Simulation summary

formula	space group	case	theory	remark	result
Li2SrSnS4	I-42m	-	r2SCAN	-	one-dimensional r.m.s. amplitude of vibration of lithium atoms at 298 K 0.148 angstrom; one-dimensional r.m.s. amplitude of vibration of strontium atoms at 298 K 0.115 angstrom; one-dimensional r.m.s. amplitude of vibration of tin atoms at 298 K 0.096 angstrom; one-dimensional r.m.s. amplitude of vibration of sulfur atoms at 298 K 0.111 angstrom
AgBaF$_4$	I4/mcm, no. 140	-	r2SCAN	-	C$_{11}$ 68.1 GPa; C$_{12}$ 44.5 GPa; C$_{13}$ 47.8 GPa; C$_{33}$ 93.2 GPa; C$_{44}$ 18.4 GPa; C$_{66}$ 22.7 GPa
SrAl4O7	Pmn21	holes	r²SCAN with spin–orbit coupling	The holes are so heavy that they may hop rather than move in bands, which the calculation assumes	Seebeck coefficient at 600 K and a carrier concentration of 1e+18 cm⁻³ 810 μV K⁻¹; Seebeck coefficient at 600 K and a carrier concentration of 1e+19 cm⁻³ 612 μV K⁻¹; Seebeck coefficient at 600 K and a carrier concentration of 1e+20 cm⁻³ 414 μV K⁻¹; Seebeck coefficient at 600 K and a carrier concentration of 1e+21 cm⁻³ 218 μV K⁻¹
Co$_4$MgSc$_5$	P4/mmm, no. 123	-	r2SCAN	-	average net Bader charge per Sc atom 1.36 e; average net Bader charge per Mg atom -0.03 e; average net Bader charge per Co atom -1.69 e